Simulation summary

## SrLa₈Co₂ [C2/m]
r2SCAN results
DOS at E_F: 0.90 per eV per atom

## La₃GeSi [Pmmn]
r2SCAN results
B_0: 49 GPa

## CaZn3O4 [Amm2]
r2SCAN + SOC results
intrinsic σ/τ at 900 K: 0.00034 ×10¹⁸ per Ω m s

## ZnBeTe₂ [Pmn2₁], interstitial Be
r2SCAN+rVV10 with HSE06 band edges results
ZPL energy for electron capture by the +2 charge state: 1.33 eV
Franck-Condon shift d_FC for capture of an electron by a center of charge +2: 0.30 eV
vertical emission energy for radiative electron capture by the +2 state: 1.03 eV
emission FWHM at 300 K for electron capture in charge state +2: 0.29 eV

## Zn4Si3GeO12 [P-1], at 7.5 GPa
PET-OMAD-S (machine-learned potential) results
cell volume per atom: 8.3 Å³ per atom

## R-3m Bi2Te2S(0001) on Pnma GeS(100)
r2SCAN+rVV10 results
work of separation: 0.315 J m⁻²
minimum distance across the interface d_min: 3.63 Å
interfacial dipole: -0.0350 eV

## CsCl-type LiHg [Pm-3m]
Ziman's formula (on r2SCAN's electron-phonon coupling, with PBEsol's spin-orbit correction) results
relative increase in electron-phonon resistivity with temperature at 300 K in r²SCAN (spin-orbit correction included, if any): 0.348 % per K

## Zr₂VTe₄ [C2/m]
r2SCAN+rVV10 results
mean atoms-in-molecules (AIM) basin volume for Zr: 15.8 Å³
mean atoms-in-molecules (AIM) basin volume for V: 12.7 Å³
mean atoms-in-molecules (AIM) basin volume for Te: 34.7 Å³